DFT results

According to DFT-r2SCAN, Ca3Au2Si3 (space group Cmcm, No. 63) has a C44 of 34.8 GPa, a C55 of 51.1 GPa and a C66 of 37.3 GPa.
According to r2SCAN+rVV10 with HSE06 band edges, an orthorhombic Sb2S3(100)/cubic Si(110) stack, coincidence cell 2 has a VBO (Sb2S3 relative to Si) of -0.940 eV and a CBO (Sb2S3 relative to Si) of -0.271 eV.
According to DFT-r2SCAN, monoclinic LiYO2 (space group P21/c) (at 600 K) has an a-axis lattice thermal conductivity of 3.8 W/m-K, a b-axis lattice thermal conductivity of 3.5 W/m-K and a κL,c of 3.3 W/m-K.
At the r2SCAN with spin–orbit coupling level, Bi2Sn2Te2S3 (space group P-3m1) shows a SOC-induced valence-band spin splitting of 0.00 meV, a VB spin-splitting coefficient α of 0.00 eV Å, an energy separation of the spin-split conduction bands of 0.00 meV and a conduction-band spin-splitting coefficient α of 0.00 eV Å.
According to DFT-r2SCAN, MgZn2CrN4 (space group Pmn21, No. 31) has an energy above the convex hull of 0.0 meV atom⁻¹, a cohesive energy (E_coh) of 3.89 eV per atom and a ρ of 4.74 g/cm3.
At the DFT-r2SCAN level, BeZn3Se4 (space group P3m1, No. 156) shows a ρ of 5.058 g/cm3, an avg. NN distance rNN of 2.371 Å, a length of lattice vector a of 3.911 Å, a cell length c of 12.91 Å and a mean bond length between the Se site and its 4 nearest neighbours of 2.405 Å.
According to DFT-HSE06, a random alloy of Cu2Zn0.333Mg0.667SiSe4 (space group Pmn21) has a calculated band gap with SOC of 1.90 eV and a calculated band gap bowing parameter of 0.19 eV.
At the DFT-r2SCAN level, NaEuP4O12 (space group P21/c, No. 14) shows a Eu 5d orbital occupancy per atom of 1.1, a Eu 5d-band center vs. VBM (occupied states) of -3.48 eV, a Eu 4f orbital occupancy per atom of 6.1, a Eu 4f-band center vs. VBM (occupied states) of -0.67 eV, a P 3p orbital occupancy per atom of 1.1 and a P 3p-band center vs. VBM (occupied states) of -5.57 eV.
According to r2SCAN+rVV10 with HSE06 band edges, cubic BaS(100) contacted by CuAu-I-type MnPt(001) (remark: this method failed a lab check: a barrier's change between two metals on one substrate) has a ΦBn of 1.00 eV and a ΦBp of 2.07 eV.
According to HSE06+D3(BJ), In4BiSb3 (space group I4mm) has a lowest q = 0 optical phonon frequency ν_opt (minus sign if imaginary) of 38.75 cm^-1.
According to DFT-r2SCAN, BaRh3Ge2 (space group Imma) has an enthalpy of formation of -0.72 eV per atom.
At the r2SCAN+rVV10 level, Si3Cl8 (space group F-43c) shows a C11 of 17.6 GPa, a C12 of 4.4 GPa and a C44 of 5.2 GPa.
According to Meep, on r2SCAN, InGa4 (space group Imma, No. 74) has an extinction ratio of the wire-grid polariser at a wavelength of 193 nm of 1.3 dB and a WGP transmission T (λ = 193 nm) of 31 %.
At the r2SCAN+rVV10 level, a Ba3PbCl4F4(102) slab (space group P4mm, No. 99) shows a γ_surf of 0.53 J m⁻².
According to DFT-r2SCAN, La5Ru2 (space group C2/c, No. 15) has a Fermi-level density of states of 0.95 per eV per atom.
At the r2SCAN+U level, Fe11O16 (space group Cc, No. 9) shows a total magnetic moment per atom of 0.00 μB per atom.
At the r2SCAN+U level, CuHg(SeO3)2 (space group P21/c, No. 14) shows a Cu 3d orbital occupancy per atom of 9.2, a Cu 3d-band center vs. VBM (occupied states) of -3.17 eV, a Hg 5d orbital occupancy per atom of 9.9, a Hg 5d-band center vs. VBM (occupied states) of -4.72 eV, a Se 4p orbital occupancy per atom of 2.1 and a Se 4p-band center vs. VBM (occupied states) of -4.77 eV.
At the DFT-HSE06 level, BaMg2Bi2 (space group P-3m1, No. 164) shows a calculated bandgap of 1.06 eV.
At the SCAN level, Se substituting for N (site 1 of 2) in orthorhombic MgSiN2 (space group Pna21) (1 in 16) shows a total spin moment per cell of 1 μB and a highest spin magnetic moment among all atomic sites of 0.153 μB.
According to DFT-r2SCAN, Fr3CsAt4 (space group Im-3m, No. 229) has an enthalpy of formation of -1.78 eV per atom.
At the DFT-r2SCAN level, Sc2MnCo3 (space group P63/mmc) shows an optical absorption per unit volume of a small spherical particle in water between 400 and 700 nm of 15 μm²/μm³ and an optical absorption per unit volume of a small spherical particle in water between 700 and 1350 nm of 4.3 μm²/μm³.
According to DFT-r2SCAN, Ca3Ir4Ga4 (space group I-43m, No. 217) has a Re εr at 633 nm wavelength of -2.1 and an ε″(633 nm) of 8.0.
According to DFT-r2SCAN, PdIrTe3 (space group Cmc21, No. 36) has a shear elastic modulus of 37.0 GPa, a Young modulus of 99.3 GPa, a Poisson's ratio (μ) of 0.34, a ρ of 9.65 g/cm3, an incompressibility K of 105 GPa and a universal anisotropy of 0.12.
At the DFT-r2SCAN level, RbZnPO4 (space group P21, No. 4) shows a C44 of 27.3 GPa, a C55 of 23.1 GPa, a C66 of 17.8 GPa, a C15 of 2.8 GPa, a C25 of -6.1 GPa and a C35 of 2.3 GPa.
According to r2SCAN+rVV10, Na2Pa2Te5 (space group Cmce, No. 64) has an energy above the convex hull of 34 meV atom⁻¹, a cohesive energy (E_coh) of 4.26 eV per atom, a ρ of 6.86 g/cm3 and a heat of formation with spin-orbit effects included of -1.090 eV per atom.
At the DFT-r2SCAN level, SrGa2O4 (space group Ama2, No. 40) shows an energy above the convex hull of 28 meV atom⁻¹, a cohesive energy (E_coh) of 5.12 eV per atom and a ρ of 4.71 g/cm3.
According to DFT-r2SCAN, Li4SeS (space group P4/mmm, No. 123) has an electron band mass of 0.39 m_0.
At the DFT-r2SCAN level, HfTiRh (space group I4mm, No. 107) shows an imaginary part of the interband dielectric function at 3 eV of 14 and an imaginary part of the interband dielectric function at 5 eV of 9.8.
At the PET-OMAD-S (machine-learned potential) level, a Zr2NbPd(110) slab (space group P4/mmm, No. 123) (7.1-Å-thick slab) shows a γ_surf of 1.72 J m⁻².
At the r2SCAN+rVV10 level, C16H38I2N4O2 (space group P-1, No. 2) shows an energy above the convex hull of 91 meV atom⁻¹, a cohesive energy (E_coh) of 4.13 eV per atom, a ρ of 1.77 g/cm3 and a heat of formation with spin-orbit effects included of -0.261 eV per atom.
According to DFT-r2SCAN, TaNiAl (space group Imma) has a spectral width of the hyperbolic regime of 0.00 eV and a mean ε2 over 800–2500 nm (interband only, no Drude term) of 42.
According to r2SCAN+rVV10, non-crystalline La0.55Al0.4Ta0.05O1.55 (remark: a learned potential made the glass) has a mass density of 5.368 g/cm3, a Young modulus of 90.186 GPa, a mean coordination of the cations of 5.746, an average nearest-neighbor bond length of 2.261 Å and a formation energy per atom (E_form) of -3.526 eV per atom.